Calculated properties

Task: estimate the rSCAN result for the (001) orthorhombic barium iodide surface (t<sub>film</sub> = 10.8 Å).
Answer: E<sub>vac</sub> − E<sub>VBM</sub> 6.97 eV